First-principles data

crystal & symmetry & theory & fraction of the bulk semilocal band gap retained at the surface [%] \\
\hline
MgInAlP2Se & Pc & derived from a search for surface states (r2SCAN+rVV10) & 99 \\